Calculated properties

tetragonal Ag2RhY (I4/mmm, no. 139) / r2SCAN meta-GGA / electric field gradient Vzz at Y: 0.34 ×10²¹ V/m² / Y-site field-gradient asymmetry parameter: 0.00 / electric field gradient Vzz at Rh: -15.8 ×10²¹ V/m² / Rh-site field-gradient asymmetry parameter: 0.00 / electric field gradient Vzz at Ag: 1.59 ×10²¹ V/m² / Ag-site field-gradient asymmetry parameter: 0.00
orthorhombic CuHgO4Pd (Imma, no. 74) / r2SCAN meta-GGA / average volume per atom: 12 Å³ per atom
monoclinic Al6F21NaRb2 (C2, no. 5) / r2SCAN meta-GGA / powder d_eff: 0.03 pm/V / maximum second-order NLO coefficient d for co-polarized fundamental and SH waves: 0.05 pm/V / nonlinear optical Miller delta δM: 0.050 pm/V
Zr3RhAl3 (Cmcm) / r2SCAN meta-GGA / Zr 4d electron count per atom (filled states): 3.0 / occupied Zr 4d band center relative to the Fermi level: -1.66 eV / Rh 4d electron count per atom (filled states): 8.4 / occupied Rh 4d band center relative to the Fermi level: -3.07 eV / Al 3p electron count per atom (filled states): 2.3 / occupied Al 3p band center relative to the Fermi level: -2.73 eV
rhombohedral KLi6O6Ta (R-3m, no. 166), temp. 300 K / r2SCAN meta-GGA / lattice thermal conductivity along the a axis: 7.7 W m-1 K-1 / κ_lat (b axis): 7.7 W m-1 K-1 / LTC along the c-axis: 8.1 W m-1 K-1
amorphous-SiO2/mostly crystalline HfO2 interface with an oxide layer of B and Dy in a 50:50 ratio / r²SCAN with HSE06's opening (remark: a learned potential made the glass; 4f levels left out) / calculated band gap of the slab: 5.103 eV
orthorhombic LiO8 (F222, no. 22) / optPBE-vdW / average volume per atom: 11 Å³ per atom
melt-quenched amorphous Ni50Mo32W18 / r2SCAN meta-GGA (remark: a learned potential made the glass; some cells are partly ordered) / vibrational specific heat (harmonic, T = 500 K): 0.261 kJ/(kg K) / vibrational specific heat (harmonic, T = 600 K): 0.263 kJ/(kg K)
tetragonal AlAu2Zr (P4/mmm, no. 123) / HSE06 hybrid DFT (remark: doubtful) / D(E) averaged from about 0.2 eV below to about 0.2 eV above EF: 0.531 states/eV per atom / avg. Fermi velocity vF: 6.584 10⁵ m/s
VW2Mo (Fm-3m) / r2SCAN meta-GGA / density of states at the Fermi energy: 0.42 per eV per atom
Fm-3m NaCl(110) on Ia-3 Pr2O3(110) / r²SCAN+rVV10 / work of separation per unit area: 0.866 J m-2 / smallest cross-interface atomic separation: 2.24 Å / interfacial dipole: 1.15 eV
Fe2Pt (P63/mmc) / r2SCAN meta-GGA / imaginary part of the interband dielectric function at 0.5 eV: 64 / imaginary part of the interband dielectric function at 0.75 eV: 28 / imaginary part of the interband dielectric function at 1 eV: 21 / imaginary part of the interband dielectric function at 1.25 eV: 26 / imaginary part of the interband dielectric function at 1.5 eV: 31 / imaginary part of the interband dielectric function at 2 eV: 25
orthorhombic CuHfNaS3 (Cmcm, no. 63) / r2SCAN meta-GGA / ΔE_hull: 7 meV per atom / atomisation energy per atom: 4.76 eV/atom / D_calc: 5.18 g/cm³ / heat of formation with spin-orbit effects included: -1.396 eV/atom
rhombohedral F6HfHg (R-3, no. 148) / r2SCAN meta-GGA (remark: doubtful: it relaxed to a cell whose proportions differ from the given one's by over 8%) / lowest optical phonon frequency at Γ (imaginary shown as negative): 77.68 cm⁻¹ / average ε∞: 2.401 / polarization-averaged long-wavelength refractive index: 1.550 / linear birefringence (e-ray index minus o-ray index): 0.041
monoclinic AlBa4NbO8 (P2_1/c, no. 14) / r2SCAN meta-GGA / electron DOS mass mde: 4.2 m_0 / electron effective density of states (Nc) at 300 K: 2.1e+20 per cm³ / energy separation to the next conduction band: 0.00 eV / effective mass (holes): 11 m_0 / hole density-of-states effective mass: 13 m_0 / NV (300 K): 1.2e+21 per cm³
orthorhombic divanadium phosphide (V2P) (Pnma, no. 62) / r2SCAN meta-GGA / resistivity–mean free path product along the worst axis: 15.1 ×10⁻¹⁶ Ω m²